Computed values

Q: What does r2SCAN+rVV10 give for GaSnBr5 in Cc?
A: The volume per atom is 34.5 Å³ per atom.

Task: estimate the DFT (r2SCAN) result for the (010) orthorhombic AgZn3 surface in No. 59.
Answer: vacuum work function 4.62 eV